r2SCAN meta-GGA run on Ba2Mg(BO3)2 (R-3m), for T = 600 K finished: 3rd-order/2nd-order force ratio in percent for thermal displacements with classical statistics = 20, four-phonon scattering as a percentage of all scattering of heat-carrying phonons = 32, Wigner coherence term as a percentage of total κ_L = 30